Compound  Space group  Method  Energy above the hull (EAH) [meV/atom]  Atomization energy per atom [eV atom⁻¹]  Density of states at the Fermi level [per eV per atom]  Bare electronic specific heat coefficient γ [mJ/(mol K²)]  Volumetric mass density [g/cc]  ΔEf with SOC [eV atom⁻¹]
MgAg4Au4  I4/mmm  r2SCAN meta-GGA  50  3.15  0.28  6.03  13.22  -0.157